DFT results

Within r2SCAN, tetragonal Ba1 F1 Ge1 Sc1 in P4/nmm, #129 (+2% equibiaxial strain in (110)) (remark: doubtful) is found to have a mean electronic relative permittivity of 7.966 and a long-wavelength refractive index (mean over directions) of 2.822.